First-principles data

Calculations on Mg2Cu (space group Fddd) with r2SCAN meta-GGA yield a pressure coefficient of the highest-frequency mode of 5.6 cm-1/GPa, a −∂ln ν/∂ln V for the topmost phonon mode of 1.27, a minimum of −∂ln ωi/∂ln V over modes with ωi ≥ 50 cm-1 of 0.9 and a bulk modulus of 62 GPa. Calculations on monoclinic AuGaSiO₅ (space group Cm) with r2SCAN meta-GGA yield a mass density of 5.13 g/cc, a formation energy ΔEcp relative to the most competing phases of 101 meV atom⁻¹ and an E_coh of 4.87 eV/atom. Calculations on monoclinic TlCuPO₄ (space group C2/c) (at 600 kelvin) with r2SCAN meta-GGA yield a 50% quantile of the κL-weighted phonon frequency distribution for a 100 nm grain size of 87 cm⁻¹ and a 90% quantile of the κL-weighted phonon frequency distribution for a 100 nm grain size of 498 cm⁻¹. With PET-OMAD-S (machine-learned potential), we obtain for monoclinic ordered Mg₀.₂₅Zn₀.₇₅Se (space group Pm) a configurational energy relative to the ordered Cm structure containing 42% unlike pairs of -1.015 meV atom⁻¹. With r²SCAN+rVV10, we obtain for amorphous Si66N26C8 at 2.588 g/cm³ (remark: a learned potential made the glass) a harmonic specific heat at 100 K of 0.232 J/(g K), a harmonic specific heat at 150 K of 0.400 J/(g K), a harmonic specific heat at 200 K of 0.538 J/(g K), a harmonic specific heat at 250 K of 0.646 J/(g K), a harmonic specific heat at 300 K of 0.729 J/(g K) and a harmonic specific heat at 400 K of 0.843 J/(g K). Calculations on orthorhombic Yb₄Cu₂Sn₅ (space group Pmmn) with r2SCAN meta-GGA yield a number of 5d electrons per ytterbium atom in filled states of 1.8, an occupied Yb 5d band centre relative to EF of -3.22 eV, a number of 4f electrons per ytterbium atom in filled states of 13.7, an occupied Yb 4f band centre relative to EF of -0.29 eV, a number of 3d electrons per copper atom in filled states of 9.7 and an occupied Cu 3d band centre relative to EF of -3.33 eV. Calculations on monoclinic Y₃RuAg (space group C2/m) with r2SCAN meta-GGA yield a L* value of 76, a colour parameter a* of 1, a yellowness (b*) of 0.00 and a C*ab of 1. With r2SCAN meta-GGA, we obtain for the (100) facet of orthorhombic ZrFe₄Si₂ (space group Pnnm) (terminated by a half layer of Zr over Fe) an outward relaxation of surface Zr atoms relative to the slab center of -0.43 Å. Calculations on orthorhombic ordered In₀.₂Ga₀.₈P₀.₄As₀.₆ (space group Imm2) with PET-OMAD-S (machine-learned potential) yield an enthalpy of formation of -0.30 eV/atom. Calculations on monoclinic Rb₂MnI₄ (space group P2₁/m) with r²SCAN+U+rVV10 yield an enthalpy of formation of -1.35 eV/atom. Calculations on L12 Ni3Sn (space group Pm-3m) with r2SCAN meta-GGA yield an average phonon frequency of the Ni atoms of 184 cm⁻¹ and an average phonon frequency of the Sn atoms of 157 cm⁻¹. With r²SCAN + spin-orbit coupling, we obtain for rhombohedral RbPaBi₂ (space group R3̄m) a SOC-induced valence-band spin splitting of 0.00 meV, a k-linear spin-splitting coefficient of the valence band of 0.00 eV Å, a conduction-band spin splitting of 0.00 meV and a spin-splitting parameter α of the conduction band of 0.00 eV Å.